First-principles data

| Formula | Symmetry | Method | Calculated smallest valence-to-conduction band separation at the same k-point [eV] |
|---|---|---|---|
| orthorhombic K3EuGe3O8(OH)2 | Pnma | HSE06 | 4.14 |